Task: estimate the DFT-PBE result for rhombohedral TiTaC2 (#166).
Answer: unit-cell volume (hexagonal axes) 258.5 Å³ and number of atoms in the cell 24

Q: What does r2SCAN+rVV10 give for Li3As4O12 (P-1)?
A: The unit-cell volume is 365.6 Å³ and the number of atoms in the cell is 38.

Q: What does r2SCANh give for FeB-type thorium monosilicide?
A: The unit-cell volume is 195.1 Å³ and the number of formula units Z is 4.

Task: estimate the DFT (LDA) result for rhombohedral zinc germanium dinitride (ZnGeN2) (#166).
Answer: unit-cell volume (hexagonal axes, 12 atoms) 112.3 Å³